Simulation summary

r2SCAN meta-GGA gives Rh9FeW2 (space group P4/mmm) an E above hull of 7 meV per atom, an atomization energy per atom of 6.02 eV per atom, a DOS at E_F of 0.56 per eV per atom, a bare electronic specific heat coefficient γ of 15.7 mJ/(mol K²), a ρ of 13.41 g/cm^3 and an E_form (SOC) of -0.221 eV per atom.
r2SCAN meta-GGA gives Ni8CoFe2 (space group C2/m) an E above hull of 33 meV per atom, an atomization energy per atom of 4.73 eV per atom, a DOS at E_F of 0.80 per eV per atom, a bare electronic specific heat coefficient γ of 20.9 mJ/(mol K²) and a ρ of 8.98 g/cm^3.